Computed values

When AgCsF₃ (I4/mcm) (at 300 K) is calculated with r2SCAN, the median phonon MFP for thermal transport is 5.5 nm, the thermal-conductivity-weighted median phonon group velocity is 1.8 km s⁻¹ and the median relaxation time τ of the heat carriers is 3.2 ps. When Be₃O₄Zn (I4̄2m) (at 300 K) is calculated with r2SCAN, the median phonon MFP for thermal transport is 140 nm, the thermal-conductivity-weighted median phonon group velocity is 4.7 km s⁻¹ and the median relaxation time τ of the heat carriers is 29 ps. When S₃Sc₂ (P3̄m1) (at 300 K) is calculated with r²SCAN+rVV10, the median phonon MFP for thermal transport is 35 nm, the thermal-conductivity-weighted median phonon group velocity is 3.2 km s⁻¹ and the median relaxation time τ of the heat carriers is 10 ps. When MnV3O8 (Cm) (at 600 K) is calculated with r²SCAN+U, the median phonon MFP for thermal transport is 12 nm, the thermal-conductivity-weighted median phonon group velocity is 3.4 km s⁻¹ and the median relaxation time τ of the heat carriers is 2.6 ps. When BiRbTe₂ (R3̄m) (at 300 K) is calculated with r²SCAN+rVV10, the median phonon MFP for thermal transport is 9.4 nm, the thermal-conductivity-weighted median phonon group velocity is 1.4 km s⁻¹ and the median relaxation time τ of the heat carriers is 7.0 ps. When Rb2CeSc2S6 (C2/m) (at 300 K) is calculated with r²SCAN+rVV10, the median phonon MFP for thermal transport is 15 nm, the thermal-conductivity-weighted median phonon group velocity is 2.2 km s⁻¹ and the median relaxation time τ of the heat carriers is 7.6 ps. When ZnMnSeS (R3m) (at 300 K) is calculated with r2SCAN, the median phonon MFP for thermal transport is 120 nm, the thermal-conductivity-weighted median phonon group velocity is 2.3 km s⁻¹ and the median relaxation time τ of the heat carriers is 52 ps. We ran r²SCAN+rVV10 on Ag2InGaSe4 (I-4) (at 300 K) and found that its median phonon MFP for thermal transport is 4.0 nm, its thermal-conductivity-weighted median phonon group velocity is 1.3 km s⁻¹ and its median relaxation time τ of the heat carriers is 3.3 ps. We ran r2SCAN on AlHfIrRu (F4̄3m) (at 600 K) and found that its median phonon MFP for thermal transport is 39 nm, its thermal-conductivity-weighted median phonon group velocity is 2.7 km s⁻¹ and its median relaxation time τ of the heat carriers is 13 ps. When AsMg₂Na₂P (P4mm) (at 300 K) is calculated with r2SCAN, the median phonon MFP for thermal transport is 12 nm, the thermal-conductivity-weighted median phonon group velocity is 2.8 km s⁻¹ and the median relaxation time τ of the heat carriers is 4.0 ps. We ran r²SCAN+rVV10 on Ba3SeF3 (R-3) (at 300 K) and found that its median phonon MFP for thermal transport is 67 nm, its thermal-conductivity-weighted median phonon group velocity is 2.0 km s⁻¹ and its median relaxation time τ of the heat carriers is 29 ps. We ran r2SCAN on Cu₂P₂Th (P3̄m1) (at 600 K) and found that its median phonon MFP for thermal transport is 18 nm, its thermal-conductivity-weighted median phonon group velocity is 2.3 km s⁻¹ and its median relaxation time τ of the heat carriers is 7.8 ps. We ran r²SCAN+U on GaMnO₅Y (Pbam) (at 600 K) and found that its median phonon MFP for thermal transport is 34 nm, its thermal-conductivity-weighted median phonon group velocity is 3.8 km s⁻¹ and its median relaxation time τ of the heat carriers is 6.0 ps. We ran r2SCAN on Al₂P₂Sr (P6₃/mmc) (at 300 K) and found that its median phonon MFP for thermal transport is 57 nm, its thermal-conductivity-weighted median phonon group velocity is 3.2 km s⁻¹ and its median relaxation time τ of the heat carriers is 17 ps. We ran r2SCAN on L12 IrMn₃ (at 300 K) (remark: These force constants put the top of the spectrum at 283 cm⁻¹, where frozen waves give 303, so the fit is doubtful) and found that its median phonon MFP for thermal transport is 18 nm, its thermal-conductivity-weighted median phonon group velocity is 2.3 km s⁻¹ and its median relaxation time τ of the heat carriers is 7.7 ps. When BiGaNi₂Ti₂ (I4̄2d) (at 300 K) is calculated with r2SCAN, the median phonon MFP for thermal transport is 92 nm, the thermal-conductivity-weighted median phonon group velocity is 2.8 km s⁻¹ and the median relaxation time τ of the heat carriers is 26 ps. We ran r2SCAN on Ca₃GeO (Pnma) (at 300 K) and found that its median phonon MFP for thermal transport is 3.6 nm, its thermal-conductivity-weighted median phonon group velocity is 2.2 km s⁻¹ and its median relaxation time τ of the heat carriers is 1.8 ps. We ran r2SCAN on LaO₃Y (Ibca) (at 600 K) and found that its median phonon MFP for thermal transport is 36 nm, its thermal-conductivity-weighted median phonon group velocity is 2.9 km s⁻¹ and its median relaxation time τ of the heat carriers is 11 ps. We ran r2SCAN on AlBaF₅ (P2₁2₁2₁) (at 300 K) and found that its median phonon MFP for thermal transport is 12 nm, its thermal-conductivity-weighted median phonon group velocity is 2.2 km s⁻¹ and its median relaxation time τ of the heat carriers is 4.4 ps. We ran r2SCAN on Al₁₂CaO₂₇Si₄ (P3̄) (at 600 K) and found that its median phonon MFP for thermal transport is 9.7 nm, its thermal-conductivity-weighted median phonon group velocity is 5.4 km s⁻¹ and its median relaxation time τ of the heat carriers is 2.0 ps. We ran r²SCAN+U on CrF₆Mg (R3̄) (at 300 K) and found that its median phonon MFP for thermal transport is 18 nm, its thermal-conductivity-weighted median phonon group velocity is 3.0 km s⁻¹ and its median relaxation time τ of the heat carriers is 5.3 ps. When Ga₃Ge₂NbO₁₄Sr₃ (P321) (at 600 K) is calculated with r2SCAN, the median phonon MFP for thermal transport is 4.8 nm, the thermal-conductivity-weighted median phonon group velocity is 2.5 km s⁻¹ and the median relaxation time τ of the heat carriers is 1.8 ps. We ran r²SCAN+rVV10 on BaSr2CaSe4 (P2/m) (at 600 K) and found that its median phonon MFP for thermal transport is 16 nm, its thermal-conductivity-weighted median phonon group velocity is 2.1 km s⁻¹ and its median relaxation time τ of the heat carriers is 7.6 ps. When TiMnIrSi (F-43m) (at 600 K) is calculated with r2SCAN, the median phonon MFP for thermal transport is 23 nm, the thermal-conductivity-weighted median phonon group velocity is 3.0 km s⁻¹ and the median relaxation time τ of the heat carriers is 6.8 ps. We ran r²SCAN+rVV10 on As₄Ba₃Mg₂ (C2/m) (at 600 K) and found that its median phonon MFP for thermal transport is 12 nm, its thermal-conductivity-weighted median phonon group velocity is 2.0 km s⁻¹ and its median relaxation time τ of the heat carriers is 4.9 ps. When Rb2Nb6VCl18 (R-3) (at 300 K) is calculated with r²SCAN+U, the median phonon MFP for thermal transport is 40 nm, the thermal-conductivity-weighted median phonon group velocity is 2.0 km s⁻¹ and the median relaxation time τ of the heat carriers is 16 ps. When CaNbO₆Sb (P3̄1c) (at 600 K) is calculated with r2SCAN, the median phonon MFP for thermal transport is 13 nm, the thermal-conductivity-weighted median phonon group velocity is 3.0 km s⁻¹ and the median relaxation time τ of the heat carriers is 4.0 ps. When Na₃SbSe₃ (P2₁3) (at 300 K) is calculated with r²SCAN+rVV10, the median phonon MFP for thermal transport is 11 nm, the thermal-conductivity-weighted median phonon group velocity is 1.7 km s⁻¹ and the median relaxation time τ of the heat carriers is 5.6 ps. When Na2Li3FeO4 (Pnnm) (at 300 K) is calculated with r²SCAN+U, the median phonon MFP for thermal transport is 20 nm, the thermal-conductivity-weighted median phonon group velocity is 3.8 km s⁻¹ and the median relaxation time τ of the heat carriers is 5.3 ps. When Ba3ZnSb2O9 (P63/mmc) (at 600 K) is calculated with r2SCAN, the median phonon MFP for thermal transport is 1.5 nm, the thermal-conductivity-weighted median phonon group velocity is 2.2 km s⁻¹ and the median relaxation time τ of the heat carriers is 0.99 ps. When Cu₂FeSe₄Sn (I4̄2m) (at 300 K) is calculated with r2SCAN, the median phonon MFP for thermal transport is 180 nm, the thermal-conductivity-weighted median phonon group velocity is 2.1 km s⁻¹ and the median relaxation time τ of the heat carriers is 85 ps. When AlNi₂SbZr₂ (I4̄2d) (at 300 K) is calculated with r2SCAN, the median phonon MFP for thermal transport is 60 nm, the thermal-conductivity-weighted median phonon group velocity is 3.2 km s⁻¹ and the median relaxation time τ of the heat carriers is 17 ps.